crystal & space group & functional & remark & result \\
\hline
magnesium titanium niobium nitride (Mg₄TiNb₃N₈) & #166 & r2SCAN & metallic, and in good metals electrons carry most of the heat & bulk over shear modulus 1.40; longitudinal sound speed 8.98 km/s; transverse sound speed 5.43 km/s; mean sound speed 6.00 km/s; Debye temperature 822 K; minimum lattice thermal conductivity 2.3 W/(m K) \\
strontium zinc bismuth phosphide (Sr₂ZnBiP) & #11 & r2SCAN+rVV10 & - & energy above hull 3 meV/atom; cohesive energy 3.32 eV/atom; density 5.22 g/cm³; formation energy with spin-orbit coupling -0.977 eV/atom \\